Simulation summary

* KNa2CrH6 [P21/c]: r2SCAN Curie temperature 22 K, mean field temperature 30 K, Curie Weiss temperature 30 K, magnon bandwidth 9.7 meV, spin wave stiffness 24 meV Å², exchange stiffness 0.22 pJ/m